First-principles data

rev-vdW-DF2 gives a sheet of HfSe5 [Cmcm] (2 layers) (remark: doubtful) a cleavage energy of 0.3 J/m².

rVV10 predicts that an atomically thin sheet of AsP [C2/m] (number of layers: 2) has a cleavage energy of 0.4 J/m².